Computed values

According to r²SCAN, YbH₂P₂O₇ (No. 15) has an electrons per atom (filled shells, Yb 5d) of 0.7, a band centre from the Fermi level (filled shells, Yb 5d) of -8.83 eV, an electrons per atom (filled shells, Yb 4f) of 14, an electrons per atom (filled shells, H 1s) of 0.1 and a band centre from the Fermi level (filled shells, H 1s) of -10.00 eV. At the r2SCAN+rVV10 level, C4H12F3FeN2O4S (P-1) shows an electrons per atom (filled shells, F 2p) of 5.7 and a band centre from the valence band top (filled shells, F 2p) of -3.16 eV. According to r²SCAN, CaPt₇Sb₂P₂ (No. 139) has an electrons per atom (filled shells, P 3p) of 3.4 and a band centre from the Fermi level (filled shells, P 3p) of -5.18 eV. At the r2SCAN+rVV10 level, BaP₂S₆ (No. 15) shows an electrons per atom (filled shells, Ba 5p) of 6.0, a band centre from the valence band top (filled shells, Ba 5p) of -12.45 eV, an electrons per atom (filled shells, P 3p) of 2.8, an electrons per atom (filled shells, S 3p) of 4.6 and a band centre from the valence band top (filled shells, S 3p) of -2.43 eV. According to r²SCAN, ZrPdAl5 (P4/mmm) has an electrons per atom (filled shells, Zr 4d) of 3.5, a band centre from the Fermi level (filled shells, Zr 4d) of -2.80 eV, an electrons per atom (filled shells, Pd 4d) of 9.3, a band centre from the Fermi level (filled shells, Pd 4d) of -5.18 eV, an electrons per atom (filled shells, Al 3p) of 2.1 and a band centre from the Fermi level (filled shells, Al 3p) of -4.03 eV. According to r²SCAN, HfCo₂Ni (No. 123) has an electrons per atom (filled shells, Hf 5d) of 3.3, a band centre from the Fermi level (filled shells, Hf 5d) of -3.15 eV, an electrons per atom (filled shells, Co 3d) of 7.8, a band centre from the Fermi level (filled shells, Co 3d) of -2.24 eV, an electrons per atom (filled shells, Ni 3d) of 8.8 and a band centre from the Fermi level (filled shells, Ni 3d) of -2.22 eV. At the r²SCAN level, Sc₅Co₂Rh (No. 140) shows an electrons per atom (filled shells, Sc 3d) of 1.8, a band centre from the Fermi level (filled shells, Sc 3d) of -1.81 eV, an electrons per atom (filled shells, Co 3d) of 8.0, a band centre from the Fermi level (filled shells, Co 3d) of -1.92 eV, an electrons per atom (filled shells, Rh 4d) of 8.5 and a band centre from the Fermi level (filled shells, Rh 4d) of -2.75 eV. At the r2SCAN+rVV10 level, Ba₂PbTe₃ (No. 71) shows an electrons per atom (filled shells, Ba 5p) of 6.0, a band centre from the valence band top (filled shells, Ba 5p) of -12.46 eV, an electrons per atom (filled shells, Pb 6s) of 2.0, a band centre from the valence band top (filled shells, Pb 6s) of -7.08 eV, an electrons per atom (filled shells, Pb 6p) of 1.7 and an electrons per atom (filled shells, Te 5s) of 1.8. At the r²SCAN level, Ta₃V₈Mo (No. 156) shows an electrons per atom (filled shells, Ta 5d) of 4.0, a band centre from the Fermi level (filled shells, Ta 5d) of -1.68 eV, an electrons per atom (filled shells, V 3d) of 4.0, a band centre from the Fermi level (filled shells, V 3d) of -1.43 eV, an electrons per atom (filled shells, Mo 4d) of 5.3 and a band centre from the Fermi level (filled shells, Mo 4d) of -1.88 eV. According to r²SCAN, silver(I) hexafluoroantimonate (No. 206) has an electrons per atom (filled shells, Ag 4d) of 9.9, a band centre from the valence band top (filled shells, Ag 4d) of -0.45 eV, an electrons per atom (filled shells, Sb 5s) of 0.6, a band centre from the valence band top (filled shells, Sb 5s) of -9.32 eV, an electrons per atom (filled shells, Sb 5p) of 0.8 and a band centre from the valence band top (filled shells, Sb 5p) of -6.16 eV. At the r²SCAN level, BaAuIn₅ (No. 123) shows an electrons per atom (filled shells, Ba 5p) of 5.9, a band centre from the Fermi level (filled shells, Ba 5p) of -13.56 eV, an electrons per atom (filled shells, Au 5d) of 9.5, a band centre from the Fermi level (filled shells, Au 5d) of -5.25 eV, an electrons per atom (filled shells, In 5s) of 1.4 and a band centre from the Fermi level (filled shells, In 5s) of -5.07 eV. According to r²SCAN, bcc lanthanum metal has an electrons per atom (filled shells, La 5d) of 2.3, a band centre from the Fermi level (filled shells, La 5d) of -0.85 eV, an electrons per atom (filled shells, La 4f) of 0.1 and a band centre from the Fermi level (filled shells, La 4f) of -0.53 eV. According to r²SCAN, ZrTi3 (Pmmn) has an electrons per atom (filled shells, Zr 4d) of 3.3, a band centre from the Fermi level (filled shells, Zr 4d) of -1.68 eV, an electrons per atom (filled shells, Ti 3d) of 2.9 and a band centre from the Fermi level (filled shells, Ti 3d) of -1.34 eV. According to r²SCAN, Sc₂CoCuC (No. 123) has an electrons per atom (filled shells, C 2p) of 3.5 and a band centre from the Fermi level (filled shells, C 2p) of -3.93 eV. At the r²SCAN level, HfZrTiNi₂Pd₂As₄ (No. 6) shows an electrons per atom (filled shells, Ni 3d) of 8.9, a band centre from the Fermi level (filled shells, Ni 3d) of -2.42 eV, an electrons per atom (filled shells, Pd 4d) of 9.2, a band centre from the Fermi level (filled shells, Pd 4d) of -3.76 eV, an electrons per atom (filled shells, As 4s) of 1.5 and a band centre from the Fermi level (filled shells, As 4s) of -12.26 eV. According to r²SCAN, AgIn₂Ga₅ (No. 11) has an electrons per atom (filled shells, Ag 4d) of 9.7, a band centre from the Fermi level (filled shells, Ag 4d) of -5.20 eV, an electrons per atom (filled shells, In 5s) of 1.3, a band centre from the Fermi level (filled shells, In 5s) of -4.22 eV, an electrons per atom (filled shells, In 5p) of 1.5 and a band centre from the Fermi level (filled shells, In 5p) of -3.81 eV. According to r²SCAN, YMn₃B₂ (No. 191) has an electrons per atom (filled shells, Y 4d) of 2.2, a band centre from the Fermi level (filled shells, Y 4d) of -2.43 eV, an electrons per atom (filled shells, Mn 3d) of 5.7, a band centre from the Fermi level (filled shells, Mn 3d) of -2.32 eV, an electrons per atom (filled shells, B 2p) of 2.7 and a band centre from the Fermi level (filled shells, B 2p) of -3.19 eV. According to r2SCAN+rVV10, K3GdBr6 (C2) has an electrons per atom (filled shells, K 3p) of 6.0, a band centre from the valence band top (filled shells, K 3p) of -11.55 eV, an electrons per atom (filled shells, Gd 5d) of 1.7, an electrons per atom (filled shells, Gd 4f) of 7.1, a band centre from the valence band top (filled shells, Gd 4f) of -3.41 eV and an electrons per atom (filled shells, Br 4p) of 5.6. According to r²SCAN, Au₄SnBi (No. 216) has an electrons per atom (filled shells, Bi 6s) of 2.0, a band centre from the Fermi level (filled shells, Bi 6s) of -10.85 eV, an electrons per atom (filled shells, Bi 6p) of 3.1 and a band centre from the Fermi level (filled shells, Bi 6p) of -3.26 eV. At the r²SCAN level, Fe₃Rh₄Sn (No. 123) shows an electrons per atom (filled shells, Fe 3d) of 6.4, a band centre from the Fermi level (filled shells, Fe 3d) of -3.96 eV, an electrons per atom (filled shells, Rh 4d) of 8.5, a band centre from the Fermi level (filled shells, Rh 4d) of -2.97 eV, an electrons per atom (filled shells, Sn 5s) of 1.3 and a band centre from the Fermi level (filled shells, Sn 5s) of -8.88 eV. At the r²SCAN level, Cs2Al2O3F2 (C2/m) shows an electrons per atom (filled shells, Cs 5p) of 5.9, a band centre from the valence band top (filled shells, Cs 5p) of -6.64 eV, an electrons per atom (filled shells, Al 3p) of 0.7, a band centre from the valence band top (filled shells, Al 3p) of -3.14 eV, an electrons per atom (filled shells, O 2p) of 5.3 and a band centre from the valence band top (filled shells, O 2p) of -1.62 eV. At the r²SCAN level, Mg₃Si₆P₈ (No. 212) shows an electrons per atom (filled shells, Si 3p) of 2.5, an electrons per atom (filled shells, P 3p) of 4.0 and a band centre from the valence band top (filled shells, P 3p) of -2.37 eV. According to r²SCAN, ω-hafnium metal has an electrons per atom (filled shells, Hf 5d) of 3.1 and a band centre from the Fermi level (filled shells, Hf 5d) of -1.67 eV. According to r2SCAN+U, VOF2 (P31) has an electrons per atom (filled shells, V 3d) of 2.9, a band centre from the valence band top (filled shells, V 3d) of -3.45 eV, an electrons per atom (filled shells, O 2p) of 4.6, a band centre from the valence band top (filled shells, O 2p) of -3.50 eV, an electrons per atom (filled shells, F 2p) of 5.6 and a band centre from the valence band top (filled shells, F 2p) of -4.58 eV. According to r²SCAN, K3YOs2O9 (P-3m1) has an electrons per atom (filled shells, K 3p) of 5.9, a band centre from the Fermi level (filled shells, K 3p) of -12.90 eV, an electrons per atom (filled shells, Y 4d) of 1.3, a band centre from the Fermi level (filled shells, Y 4d) of -3.92 eV, an electrons per atom (filled shells, Os 5d) of 5.1 and a band centre from the Fermi level (filled shells, Os 5d) of -5.50 eV. According to r2SCAN+rVV10, Rb₂AuVS₄ (No. 70) has an electrons per atom (filled shells, Rb 4p) of 6.0, a band centre from the valence band top (filled shells, Rb 4p) of -11.05 eV, an electrons per atom (filled shells, Au 5d) of 9.4, a band centre from the valence band top (filled shells, Au 5d) of -4.21 eV, an electrons per atom (filled shells, V 3d) of 3.8 and a band centre from the valence band top (filled shells, V 3d) of -2.98 eV. At the r²SCAN level, HfCu₅Zn₇ (No. 44) shows an electrons per atom (filled shells, Hf 5d) of 3.7, a band centre from the Fermi level (filled shells, Hf 5d) of -2.12 eV, an electrons per atom (filled shells, Cu 3d) of 9.8, a band centre from the Fermi level (filled shells, Cu 3d) of -3.35 eV, an electrons per atom (filled shells, Zn 3d) of 10 and a band centre from the Fermi level (filled shells, Zn 3d) of -7.55 eV. At the r²SCAN level, Mg5Au4Sn (P4/mmm) shows an electrons per atom (filled shells, Au 5d) of 9.8, a band centre from the Fermi level (filled shells, Au 5d) of -5.10 eV, an electrons per atom (filled shells, Sn 5s) of 1.8, a band centre from the Fermi level (filled shells, Sn 5s) of -7.24 eV, an electrons per atom (filled shells, Sn 5p) of 3.3 and a band centre from the Fermi level (filled shells, Sn 5p) of -3.10 eV. At the r²SCAN level, Y₄MgRh (No. 216) shows an electrons per atom (filled shells, Y 4d) of 2.1, a band centre from the Fermi level (filled shells, Y 4d) of -1.34 eV, an electrons per atom (filled shells, Rh 4d) of 8.4 and a band centre from the Fermi level (filled shells, Rh 4d) of -2.64 eV. According to r²SCAN, Ba₃AlSb₂O₉ (No. 164) has an electrons per atom (filled shells, Sb 5p) of 1.1, a band centre from the Fermi level (filled shells, Sb 5p) of -7.30 eV, an electrons per atom (filled shells, O 2p) of 5.1 and a band centre from the Fermi level (filled shells, O 2p) of -4.73 eV. According to r2SCAN+rVV10, LiPaSb2S6 (R3) has an electrons per atom (filled shells, Pa 6d) of 2.7, an electrons per atom (filled shells, Pa 5f) of 1.7, a band centre from the valence band top (filled shells, Pa 5f) of -1.35 eV, an electrons per atom (filled shells, Sb 5s) of 1.9, a band centre from the valence band top (filled shells, Sb 5s) of -7.79 eV and an electrons per atom (filled shells, Sb 5p) of 2.2. According to r2SCAN+rVV10, Rb3CdBr5 (I4/mcm) has an electrons per atom (filled shells, Rb 4p) of 6.0, a band centre from the valence band top (filled shells, Rb 4p) of -9.58 eV, an electrons per atom (filled shells, Cd 4d) of 10, a band centre from the valence band top (filled shells, Cd 4d) of -7.61 eV, an electrons per atom (filled shells, Br 4p) of 5.7 and a band centre from the valence band top (filled shells, Br 4p) of -1.43 eV.